First-principles data

Q: What does r²SCAN+D3(BJ) give for LaAu2ZnAl2 (P-3m1, trigonal)?
A: The unit cell volume is 118.8 Å³ and the number of atoms in the cell is 6.

Q: What does r2SCAN meta-GGA give for CsRbPtHg (F-43m, cubic)?
A: The unit cell volume is 564.6 Å³, the number of atoms in the cell is 16 and the volume per atom is 35.29 Å³.

Task: estimate the rev-vdW-DF2 result for Ge3Bi2Te6 (R-3m, rhombohedral).
Answer: unit cell volume (hexagonal axes, Z = 3) 1003 Å³ and volume per atom 30.38 Å³

Task: estimate the r²SCAN+D3(BJ)-ATM result for fergusonite yttrium niobate.
Answer: unit cell volume (24 atoms) 293.3 Å³ and volume per atom 12.22 Å³

Task: estimate the HSE06+D3 result for In2Te (P-3m1).
Answer: unit cell volume (3 atoms) 85.80 Å³ and volume per atom 28.60 Å³

Q: What does r2SCAN meta-GGA give for CoTiS2 (Pnma, orthorhombic)?
A: The unit cell volume is 245.1 Å³ and the number of formula units Z is 4.

Task: estimate the DFT (PBEsol) result for Cu2SiSe3 (Cc).
Answer: unit cell volume (Z = 4) 489.9 Å³

Task: estimate the r2SCAN meta-GGA result for Cs2Sn2Br5Cl (Pmc21, orthorhombic).
Answer: unit cell volume 734.4 Å³, number of formula units Z 2 and volume per atom 36.72 Å³

Q: What does r2SCAN meta-GGA give for Al4SbP3 (P-43m, cubic)?
A: The unit cell volume (8 atoms) is 180.1 Å³.

Q: What does DFT (PBEsol) give for β-tin nitride?
A: The unit cell volume is 230.7 Å³ and the number of formula units Z is 2.

Task: estimate the MACE-MPA-0 (machine-learned potential) result for Sc4CrCuC4 (Cm, monoclinic).
Answer: unit cell volume (Z = 2) 269.1 Å³ and volume per atom 13.45 Å³

Task: estimate the SCAN+rVV10 result for CaHfTiPt2 (I-4m2, tetragonal).
Answer: unit cell volume 207.1 Å³, number of formula units Z 2 and volume per atom 20.71 Å³

Q: What does DFT (PBEsol) give for Rh2Co3 (I4/mmm, tetragonal)?
A: The unit cell volume (Z = 2) is 117.3 Å³.

Q: What does r2SCAN meta-GGA give for ZrSnGe (Cmcm, orthorhombic)?
A: The unit cell volume is 247.3 Å³ and the number of formula units Z is 4.

Task: estimate the r2SCAN meta-GGA result for IrInO4 (P21/c, monoclinic).
Answer: unit cell volume 140.6 Å³, number of atoms in the cell 12 and volume per atom 11.71 Å³

Q: What does optB88-vdW give for Zr2Rh (I4/mcm)?
A: The unit cell volume (Z = 4) is 239.3 Å³ and the volume per atom is 19.94 Å³.